First-principles data

DFT (LDA) predicts that Hf3Si3As8 (Imm2) has a volume of the conventional unit cell (Z = 2) of 587.5 Å³.
DFT (r2SCAN) predicts that InGa2NiLu3Ge2 (Amm2) has a volume of the conventional unit cell of 343.0 Å³ and a number of formula units Z of 2.
PET-OMat-S (machine-learned potential) predicts that Cd2GaPN4 (Pmn21) has a volume of the conventional unit cell (Z = 2) of 203.8 Å³.
DFT (r2SCAN) predicts that SnSi3O8 (P-4m2) has a volume of the conventional unit cell of 232.4 Å³ and a number of atoms in the cell of 12.
DFT (r2SCAN) gives La2CO (R-3m) a volume of the conventional unit cell (hexagonal axes) of 231.8 Å³, a number of formula units Z of 3 and a volume per atom of 19.32 Å³.
PET-OMat-S+D3(BJ) (machine-learned potential) gives cadmium sulfide (P63mc) a volume of the conventional unit cell of 201.6 Å³ and a number of atoms in the cell of 8.
EAM (force field) predicts that fcc vanadium has a volume of the conventional unit cell (4 atoms) of 61.47 Å³.
DFT-PBEsol predicts that TaHfTi2C2N2 (C2/m) has a volume of the conventional unit cell (Z = 4) of 334.6 Å³ and a volume per atom of 10.46 Å³.
hybrid DFT (HSE06) gives AgLaSr2F8 (I4/mmm) a volume of the conventional unit cell (24 atoms) of 393.0 Å³ and a volume per atom of 16.38 Å³.
DFT-PBEsol predicts that thortveitite-type scandium pyrogermanate has a volume of the conventional unit cell of 273.2 Å³, a number of formula units Z of 2 and a volume per atom of 12.42 Å³.
PET-MAD-S 1.6+D3(BJ) (machine-learned potential) gives wurtzite boron phosphide a volume of the conventional unit cell (Z = 2) of 46.30 Å³.
DFT-PBEsol gives Ba8Zn3Cd (C2/m) a volume of the conventional unit cell of 983.0 Å³, a number of formula units Z of 2 and a volume per atom of 40.96 Å³.
hybrid DFT (HSE06) gives CsAsCl6 (F-43m) a volume of the conventional unit cell (Z = 4) of 1169 Å³.
r²SCAN+U predicts that KMoO5PCl (P4/nmm) has a volume of the conventional unit cell (18 atoms) of 306.7 Å³.
DFT (LDA) predicts that CdLiRb2F6 (Fm-3m) has a volume of the conventional unit cell of 549.6 Å³ and a number of atoms in the cell of 40.
DFT-PBEsol predicts that InNbO4 (P2/c) has a volume of the conventional unit cell (12 atoms) of 144.5 Å³.
DFT (r2SCAN) predicts that InCd2Li2 (R-3m) has a volume of the conventional unit cell (hexagonal axes) of 290.7 Å³, a number of formula units Z of 3 and a volume per atom of 19.38 Å³.
PET-MAD-S 1.6 (machine-learned potential) gives ThLiNTe (R-3m) a volume of the conventional unit cell (hexagonal axes) of 514.3 Å³ and a number of atoms in the cell of 24.
hybrid DFT (HSE06) gives BPO4 (Pc) a volume of the conventional unit cell (12 atoms) of 127.6 Å³ and a volume per atom of 10.63 Å³.
DFT (r2SCAN) predicts that Ga2CdO2 (P21/c) has a volume of the conventional unit cell of 1282 Å³ and a number of formula units Z of 16.
CAM-B3LYP gives AuSrP (Cmcm) a volume of the conventional unit cell of 281.4 Å³ and a number of atoms in the cell of 12.
rVV10 predicts that Sn3TiTe8 (P2/m) has a volume of the conventional unit cell (12 atoms) of 387.3 Å³.
DFT (r2SCAN) gives Ga4CoRuSc3 (P-6) a volume of the conventional unit cell (9 atoms) of 147.0 Å³.
BEEF-vdW gives Sc2KRbP2O (I4mm) a volume of the conventional unit cell of 328.4 Å³ and a number of formula units Z of 2.